Simulation summary

ordered SnTe₀.₅Se₀.₅ (P4/mmm) / DFT-PBEsol (remark: doubtful: the cell and its end members may not have kept one structure) / mixing enthalpy with respect to Fm-3m SnTe and Fm-3m SnSe: 32.23 meV per atom